orthorhombic Ca3Ga3Si2 [Cmcm]; r2SCAN meta-GGA; Ca 3d partial density of states at the Fermi level per eV per Ca atom 0.36; Ga 4s partial density of states at the Fermi level per eV per Ga atom 0.028; Ga 4p partial density of states at the Fermi level per eV per Ga atom 0.29; Si 3p partial density of states at the Fermi level per eV per Si atom 0.14
orthorhombic Sr2MnReN4 [Pmmn]; r2SCAN meta-GGA; Sr 4d partial density of states at the Fermi level per eV per Sr atom 0.18; Mn 3d partial density of states at the Fermi level per eV per Mn atom 0.18; Re 5d partial density of states at the Fermi level per eV per Re atom 0.47; N 2p partial density of states at the Fermi level per eV per N atom 0.091
tetragonal Ho5In3 [I4/mcm]; r2SCAN meta-GGA; Ho 5d partial density of states at the Fermi level per eV per Ho atom 0.83; In 5s partial density of states at the Fermi level per eV per In atom 0.023; In 5p partial density of states at the Fermi level per eV per In atom 0.28
tetragonal Ca2FeZnN [P4/mmm]; r2SCAN meta-GGA; Ca 3d partial density of states at the Fermi level per eV per Ca atom 0.45; Fe 3d partial density of states at the Fermi level per eV per Fe atom 0.33; Zn 3d partial density of states at the Fermi level per eV per Zn atom 0.004; N 2p partial density of states at the Fermi level per eV per N atom 0.072
tetragonal TaW7 [P4/mmm]; r2SCAN meta-GGA; Ta 5d partial density of states at the Fermi level per eV per Ta atom 0.24; W 5d partial density of states at the Fermi level per eV per W atom 0.26
Ba2RuO5 [P4/mmm]; r2SCAN meta-GGA; Ba 5d partial density of states at the Fermi level per eV per Ba atom 0.018; Ru 4d partial density of states at the Fermi level per eV per Ru atom 0.34; O 2p partial density of states at the Fermi level per eV per O atom 0.11
monoclinic La4Bi2SbTe [P2/m]; r2SCAN+rVV10; La 5d partial density of states at the Fermi level per eV per La atom 0.44; La 4f partial density of states at the Fermi level per eV per La atom 0.071; Bi 6s partial density of states at the Fermi level per eV per Bi atom 0.001; Bi 6p partial density of states at the Fermi level per eV per Bi atom 0.073; Sb 5s partial density of states at the Fermi level per eV per Sb atom 0.002; Sb 5p partial density of states at the Fermi level per eV per Sb atom 0.067
triclinic NiCr5S8 [P-1]; r2SCAN meta-GGA; Ni 3d partial density of states at the Fermi level per eV per Ni atom 0.66; Cr 3d partial density of states at the Fermi level per eV per Cr atom 0.28; S 3p partial density of states at the Fermi level per eV per S atom 0.089
tetragonal NbCrPt2 [P4/mmm]; r2SCAN meta-GGA; Nb 4d partial density of states at the Fermi level per eV per Nb atom 0.84; Cr 3d partial density of states at the Fermi level per eV per Cr atom 1.28; Pt 5d partial density of states at the Fermi level per eV per Pt atom 0.49
tetragonal ordered NiPdSn0.5Si0.5 [P4mm]; r2SCAN meta-GGA; Ni 3d partial density of states at the Fermi level per eV per Ni atom 0.22; Pd 4d partial density of states at the Fermi level per eV per Pd atom 0.084; Sn 5s partial density of states at the Fermi level per eV per Sn atom 0.031; Sn 5p partial density of states at the Fermi level per eV per Sn atom 0.18; Si 3p partial density of states at the Fermi level per eV per Si atom 0.20
Ca3PtO6 [R-3]; r2SCAN meta-GGA; Ca 3d partial density of states at the Fermi level per eV per Ca atom 0.088; Pt 5d partial density of states at the Fermi level per eV per Pt atom 1.93; O 2p partial density of states at the Fermi level per eV per O atom 0.53
monoclinic Ti2Pd8Sb [C2/m]; r2SCAN meta-GGA; Ti 3d partial density of states at the Fermi level per eV per Ti atom 1.03; Pd 4d partial density of states at the Fermi level per eV per Pd atom 0.26; Sb 5s partial density of states at the Fermi level per eV per Sb atom 0.070; Sb 5p partial density of states at the Fermi level per eV per Sb atom 0.40
rhombohedral Rh2Se3 [R-3c]; r2SCAN meta-GGA; Rh 4d partial density of states at the Fermi level per eV per Rh atom 0.076; Se 4p partial density of states at the Fermi level per eV per Se atom 0.030
orthorhombic Ir2CoSi [Cmcm]; r2SCAN meta-GGA; Ir 5d partial density of states at the Fermi level per eV per Ir atom 0.54; Co 3d partial density of states at the Fermi level per eV per Co atom 0.76; Si 3p partial density of states at the Fermi level per eV per Si atom 0.095
tetragonal Ba5Ga2Ge [I4/mcm]; r2SCAN meta-GGA; Ba 5d partial density of states at the Fermi level per eV per Ba atom 0.42; Ga 4s partial density of states at the Fermi level per eV per Ga atom 0.018; Ga 4p partial density of states at the Fermi level per eV per Ga atom 0.50; Ge 4s partial density of states at the Fermi level per eV per Ge atom 0.008; Ge 4p partial density of states at the Fermi level per eV per Ge atom 0.16
monoclinic SrBi(BO3)2 [C2/c]; r2SCAN meta-GGA; Sr 4d partial density of states at the Fermi level per eV per Sr atom 0.034; Bi 6s partial density of states at the Fermi level per eV per Bi atom 0.62; Bi 6p partial density of states at the Fermi level per eV per Bi atom 0.018; B 2p partial density of states at the Fermi level per eV per B atom 0.026; O 2p partial density of states at the Fermi level per eV per O atom 0.33
hexagonal TaRu3 [P6_3/mmc]; r2SCAN meta-GGA; Ta 5d partial density of states at the Fermi level per eV per Ta atom 0.68; Ru 4d partial density of states at the Fermi level per eV per Ru atom 1.24
hexagonal ScNi3Al2 [P6/mmm]; r2SCAN meta-GGA; Sc 3d partial density of states at the Fermi level per eV per Sc atom 0.55; Ni 3d partial density of states at the Fermi level per eV per Ni atom 0.38; Al 3p partial density of states at the Fermi level per eV per Al atom 0.30
orthorhombic La3Rh3Sn [Cmcm]; r2SCAN meta-GGA; La 5d partial density of states at the Fermi level per eV per La atom 0.82; La 4f partial density of states at the Fermi level per eV per La atom 0.087; Rh 4d partial density of states at the Fermi level per eV per Rh atom 0.52; Sn 5s partial density of states at the Fermi level per eV per Sn atom 0.029; Sn 5p partial density of states at the Fermi level per eV per Sn atom 0.72
tetragonal La2Zn4GaGe3 [P-4m2]; r2SCAN meta-GGA; Ge 4p partial density of states at the Fermi level per eV per Ge atom 0.11
TiMnRu2 [Fm-3m]; r2SCAN meta-GGA; Ti 3d partial density of states at the Fermi level per eV per Ti atom 0.49; Mn 3d partial density of states at the Fermi level per eV per Mn atom 0.48; Ru 4d partial density of states at the Fermi level per eV per Ru atom 0.67
tetragonal TiTaNb2 [P4/mmm]; r2SCAN meta-GGA; Ti 3d partial density of states at the Fermi level per eV per Ti atom 1.85; Ta 5d partial density of states at the Fermi level per eV per Ta atom 0.99; Nb 4d partial density of states at the Fermi level per eV per Nb atom 1.32
tetragonal La2Bi2OS4F [P-4m2]; r2SCAN meta-GGA; F 2p partial density of states at the Fermi level per eV per F atom 0.002
Y3Ga2Sn3 [Cmcm]; r2SCAN meta-GGA; Y 4d partial density of states at the Fermi level per eV per Y atom 0.42; Ga 4s partial density of states at the Fermi level per eV per Ga atom 0.027; Ga 4p partial density of states at the Fermi level per eV per Ga atom 0.19; Sn 5s partial density of states at the Fermi level per eV per Sn atom 0.015; Sn 5p partial density of states at the Fermi level per eV per Sn atom 0.16
trigonal LiSmCu2P2 [P-3m1]; r2SCAN meta-GGA; Sm 5d partial density of states at the Fermi level per eV per Sm atom 0.13; Cu 3d partial density of states at the Fermi level per eV per Cu atom 0.031; P 3p partial density of states at the Fermi level per eV per P atom 0.072
Cu2Al5 [C2/c]; r2SCAN meta-GGA; Cu 3d partial density of states at the Fermi level per eV per Cu atom 0.061; Al 3p partial density of states at the Fermi level per eV per Al atom 0.18
orthorhombic TiCoCu [Cmcm]; r2SCAN meta-GGA; Ti 3d partial density of states at the Fermi level per eV per Ti atom 0.31; Co 3d partial density of states at the Fermi level per eV per Co atom 0.21; Cu 3d partial density of states at the Fermi level per eV per Cu atom 0.053
orthorhombic tricopper arsenide (Cu3As) [Pmmn]; r2SCAN meta-GGA; Cu 3d partial density of states at the Fermi level per eV per Cu atom 0.070; As 4s partial density of states at the Fermi level per eV per As atom 0.043; As 4p partial density of states at the Fermi level per eV per As atom 0.30
monoclinic Pd8Ga2Sn [C2/m]; r2SCAN meta-GGA; Pd 4d partial density of states at the Fermi level per eV per Pd atom 0.27; Ga 4s partial density of states at the Fermi level per eV per Ga atom 0.091; Ga 4p partial density of states at the Fermi level per eV per Ga atom 0.31; Sn 5s partial density of states at the Fermi level per eV per Sn atom 0.086; Sn 5p partial density of states at the Fermi level per eV per Sn atom 0.38
orthorhombic Ca7SnGe2N2 [Cmmm]; r2SCAN meta-GGA; Ca 3d partial density of states at the Fermi level per eV per Ca atom 0.11; Sn 5s partial density of states at the Fermi level per eV per Sn atom 0.003; Sn 5p partial density of states at the Fermi level per eV per Sn atom 0.71; Ge 4s partial density of states at the Fermi level per eV per Ge atom 0.042; Ge 4p partial density of states at the Fermi level per eV per Ge atom 0.29; N 2p partial density of states at the Fermi level per eV per N atom 0.045
orthorhombic CrNiAs2 [Pnnm]; r2SCAN meta-GGA; Cr 3d partial density of states at the Fermi level per eV per Cr atom 0.47; Ni 3d partial density of states at the Fermi level per eV per Ni atom 0.63; As 4s partial density of states at the Fermi level per eV per As atom 0.032; As 4p partial density of states at the Fermi level per eV per As atom 0.32
hexagonal CaIr3Si2 [P6/mmm]; r2SCAN meta-GGA; Ca 3d partial density of states at the Fermi level per eV per Ca atom 0.15; Ir 5d partial density of states at the Fermi level per eV per Ir atom 0.34; Si 3p partial density of states at the Fermi level per eV per Si atom 0.19